DFT results

Compound, Space group, Theory, Result
KLaTi2O6, P4/mmm, PET-OMAD-S+D3(BJ) (machine-learned potential), conventional cell volume (10 atoms) 115.8 Å³
Sn4B2TeSe, P-6m2, PBEsol, conventional cell volume 161.9 Å³; number of atoms in the cell 8
Hf4Ni7PdSn4, P-43m, PBEsol, conventional cell volume (16 atoms) 243.7 Å³
cubic barium titanate, -, PBEsol, conventional cell volume (Z = 1) 62.96 Å³; volume per atom 12.59 Å³
TiSi3O8, R3m, rigid-ion Morse (force field), conventional cell volume (hexagonal axes) 665.4 Å³; number of atoms in the cell 36
BaAg2SiSe4, I222, PBEsol, conventional cell volume 404.2 Å³; number of formula units Z 2
Na2AgCr2O8, P-1, HSE06, conventional cell volume 200.8 Å³; number of formula units Z 1
AlVRe2, F-43m, PET-OMAD-S (machine-learned potential), conventional cell volume (16 atoms) 223.3 Å³
CsCo2Te2, Cmmm, r2SCAN, conventional cell volume (20 atoms) 558.6 Å³; volume per atom 27.93 Å³
CuGaSnS4, I-4, r2SCAN, conventional cell volume 307.9 Å³; number of atoms in the cell 14
DyCuAs2, P4/nmm, PBEsol, conventional cell volume 144.4 Å³; number of atoms in the cell 8
Li2Ge2Te3, R-3m, r2SCANh, conventional cell volume (hexagonal axes) 527.3 Å³; number of atoms in the cell 21
R8 tin, -, PBEsol, "conventional cell volume (hexagonal axes, 24 atoms) 724.1 Å³"
YNiSb, F-43m, AM05+U, conventional cell volume 240.8 Å³; number of atoms in the cell 12
scandium selenite, P63/m, r2SCAN, conventional cell volume 445.2 Å³; number of formula units Z 2; volume per atom 15.90 Å³
TiWGe, P-62m, PBEsol, conventional cell volume 139.1 Å³; number of atoms in the cell 9